DFT results

At the r2SCAN+D3(BJ) level, a neutral Nb vacancy defect in VNbO4 (vanadium niobium oxide) [P-6m2] (24-atom supercell) shows an electronic density of states near the Fermi level (within about 0.4 eV) of 0.347 states/eV per atom, a DOS spin polarization near E_F of 6.94 %, a total spin moment per cell of 3.739 μB and a maximum local spin moment of 0.999 μB.

According to DFT (LDA), Pd3CuNi2In6 intermetallic [R-3] has an electronic density of states near the Fermi level (within about 0.4 eV) of 0.429 states/eV per atom.

According to DFT-PBEsol, Ta3VMn4Co8 intermetallic [Pm-3m] ((111)-plane biaxial strain: +0.5%) has an electronic density of states near the Fermi level (within about 0.4 eV) of 0.783 states/eV per atom, a DOS spin polarization near E_F of 22.27 %, a maximum local spin moment of 3.233 μB, an E_strain of 0.783 meV/atom and an average in-plane stress (tensile positive) of 2.025 GPa.

According to DFT-r2SCAN, Ti3CrCN [Amm2] (up-up-down spin configuration) has an electronic density of states near the Fermi level (within about 0.4 eV) of 0.478 states/eV per atom, a DOS spin polarization near E_F of -1.70 % and a maximum local spin moment of 1.255 μB.

At the DFT-r2SCAN level, HfTiN (hafnium titanium nitride) [P2/m] shows an electronic density of states near the Fermi level (within about 0.4 eV) of 0.611 states/eV per atom.

At the DFT-r2SCAN level, Sc substituting for Ca in Ca3AuSn3Ge2 [P31m] (1 in 9) shows an electronic density of states near the Fermi level (within about 0.4 eV) of 0.376 states/eV per atom.

At the DFT-PBEsol level, TaPd2Zn intermetallic [Fmmm] (remark: doubtful: it relaxed to a cell whose proportions differ from the given one's by over 8%) shows an electronic density of states near the Fermi level (within about 0.4 eV) of 0.751 states/eV per atom and a largest normal-mode wavenumber at the simulation cell's Brillouin-zone center of 219.5 1/cm.

According to DFT-r2SCAN, a neutral Ga vacancy defect in CaIn6Ga intermetallic [P4/mmm] (32-atom supercell) has an electronic density of states near the Fermi level (within about 0.4 eV) of 0.448 states/eV per atom.

According to rVV10, WV3SeTe7 [R3m] has an electronic density of states near the Fermi level (within about 0.4 eV) of 0.473 states/eV per atom, a DOS spin polarization near E_F of -10.71 % and a maximum local spin moment of 1.021 μB.

According to DFT-PBEsol, Ca substituting for Bi in La2BiO2 [I4/mmm] (1 in 5) has an electronic density of states near the Fermi level (within about 0.4 eV) of 0.143 states/eV per atom.

At the v2-sregTM level, Ba2AgGa4Ge3 (barium silver gallium germanide) [P-4m2] shows an electronic density of states near the Fermi level (within about 0.4 eV) of 0.354 states/eV per atom.

At the mBEEF level, CaPt2BiSb (calcium platinum bismuth antimonide) [P2_1/m] shows an electronic density of states near the Fermi level (within about 0.4 eV) of 0.441 states/eV per atom.

At the r2SCAN+SOC level, Te substituting for S (next to 1 Mo and 2 Nb) in a sheet of NbMoS2Se2 (1 in 12) shows an electronic density of states near the Fermi level (within about 0.4 eV) of 0.463 states/eV per atom.

According to HLE17, BaMgAg2In intermetallic [I-4m2] has an electronic density of states near the Fermi level (within about 0.4 eV) of 0.567 states/eV per atom.

At the HISS+SOC level, TaNbFe intermetallic [Fmmm] (remark: doubtful: the average over energy may be far from the value at the Fermi level itself, and can even change the other way) shows an electronic density of states near the Fermi level (within about 0.4 eV) of 0.669 states/eV per atom.

At the DFT (LDA) level, Sc6InGa2S3 (scandium indium gallium sulfide) [C2/m] shows an electronic density of states near the Fermi level (within about 0.4 eV) of 0.471 states/eV per atom.

According to SOGGA, Hf substituting for Zr (site 1 of 3) in Zr10Si7 (zirconium silicide) [P-31m] (site fraction 1/30) has an electronic density of states near the Fermi level (within about 0.4 eV) of 0.621 states/eV per atom.

According to DFT-PBEsol, Au (1 1 0) [C2/m] (film thickness 9.9 Å) has an electronic density of states near the Fermi level (within about 0.4 eV) of 0.295 states/eV per atom.

At the DFT-HSE06 level, Ga substituting for Si in YMo2Si2C [P4/mmm] (site fraction 1/16) shows an electronic density of states near the Fermi level (within about 0.4 eV) of 0.348 states/eV per atom.

At the optB88-vdW level, Y5Si3 (yttrium silicide) [Fmmm] shows an electronic density of states near the Fermi level (within about 0.4 eV) of 1.121 states/eV per atom.

At the rev-vdW-DF2 level, ZrAuGe [P-6m2] shows an electronic density of states near the Fermi level (within about 0.4 eV) of 0.486 states/eV per atom.

At the r2SCAN+D3(BJ) level, Te substituting for Se (next to 1 Ca and 5 La) in CaLa4Se5 (calcium lanthanum selenide) [I4/m] (site fraction 1/15) shows an electronic density of states near the Fermi level (within about 0.4 eV) of 0.502 states/eV per atom.

At the SCAN level, ordered InP0.5As0.5 [P-3m1] (ordering with P-3m1 symmetry, 12% of pairs unlike) shows an electronic density of states near the Fermi level (within about 0.4 eV) of 0.345 states/eV per atom.

At the MS-B86bl level, NiAs-type PtPb shows an electronic density of states near the Fermi level (within about 0.4 eV) of 0.458 states/eV per atom.